Computed values

[MACE-MPA-0 (machine-learned potential)] V5Se2 (space group I4/mmm) (remark: doubtful: it includes the strain energy of another functional's geometry): E_form = -0.4 eV per atom
[DFT (PBEsol)] Pb2Sn2CdS5 (space group R3m, #160): E_form = -0.5 eV per atom
[r2SCAN meta-GGA] CuGe2As3 (space group Cc, #9): E_form = -0.1 eV per atom
[r2SCAN meta-GGA] Gd2Fe2I (space group P6_3/mmc, #194): E_form = -0.4 eV per atom
[r2SCAN+rVV10] Ge2H12B2N2 (space group P2_1/c, #14): E_form = -0.2 eV per atom
[r2SCAN meta-GGA] Ru (space group P6_3/mmc, #194): E_form = 0.1 eV per atom
[AM05] Ti2PdPtZn2In2 (space group P-4m2, #115): E_form = -0.4 eV per atom
[r2SCAN meta-GGA] Sc3Ni2 (space group P-3m1, #164): E_form = -0.3 eV per atom
[mBEEF] Hf2GaC (space group R3m, #160): E_form = -0.8 eV per atom
[r2SCAN meta-GGA] Hf2TiAgN (space group P4/mmm, #123): E_form = -0.8 eV per atom
[optB86b-vdW] KOH (space group P2_1/c, #14): E_form = -1.4 eV per atom [lab value: KOH (P21/m): formation enthalpy = -425.85 kJ/mol (298 K)]
[DFT (PBEsol)] Nb2CuAg3 (space group P-6m2): E_form = 0.2 eV per atom
[rev-vdW-DF2] ordered LiInS1.5Se0.5 (space group C2, #5) (remark: doubtful: it includes the strain energy of another functional's geometry): E_form = -1.0 eV per atom
[r2SCAN meta-GGA] Nb3Si2 (space group P4/mbm, #127): E_form = -0.7 eV per atom
[r2SCAN meta-GGA] Ti5ZnGa3 (space group P6_3/mcm, #193): E_form = -0.5 eV per atom
[r2SCAN+D4] powellite (CaMoO4): E_form = -2.8 eV per atom [lab value: formation enthalpy = -1544.6 kJ/mol, or -2.6681 eV/atom (298 K)]
[DFT (PBEsol)] FeCoGa (space group P6_3/mmc, #194): E_form = -0.2 eV per atom
[DFT-LDA] SrO2 (space group Cmcm): E_form = -2.2 eV per atom [lab value: SrO2 (I4/mmm): formation enthalpy = -633.4 kJ/mol (298 K)]
[r2SCAN meta-GGA] Li2MgGeO4 (space group Pmn21): E_form = -2.4 eV per atom
[r2SCAN meta-GGA] SrPtAuAl2 (space group P4/nmm, #129): E_form = -0.9 eV per atom
[r2SCAN meta-GGA] Hf2AuZn16 (space group R3m, #160): E_form = -0.2 eV per atom
[r2SCAN meta-GGA] NaLuCu2P2 (space group P-3m1, #164): E_form = -0.8 eV per atom
[r2SCAN+U] SrCr2SnO6 (space group R3, #146): E_form = -2.4 eV per atom
[r2SCAN meta-GGA] SrAuScSe3 (space group C2/m, #12): E_form = -1.5 eV per atom
[BEEF-vdW] Mo2TiCrN4 (space group Imma, #74) (remark: doubtful: it includes the strain energy of another functional's geometry): E_form = -0.5 eV per atom
[r2SCAN+D3(BJ)] In4Al2As3Sb3 (space group P3m1, #156) (remark: doubtful: it includes the strain energy of another functional's geometry): E_form = -0.3 eV per atom
[r2SCAN+U] Rb2KUBr8 (space group P2/m, #10): E_form = -1.6 eV per atom
[OFR2] ZrC (space group P6/mmm): E_form = -0.3 eV per atom [lab value: ZrC (Fm-3m): formation enthalpy = -44.4 kcal/mol (298 K)]
[r2SCAN+rVV10] Rb3CaHg2Br9 (space group P-3m1, #164): E_form = -1.4 eV per atom
[BEEF-vdW] Pd3NiS4 (space group P4_2/m, #84) (remark: doubtful: it includes the strain energy of another functional's geometry): E_form = -0.4 eV per atom
[r2SCAN+rVV10] C12H11HgI2N9O (space group P-1, #2): E_form = 0.0 eV per atom
[MS0] AlNbO4 (space group P2/c): E_form = -3.0 eV per atom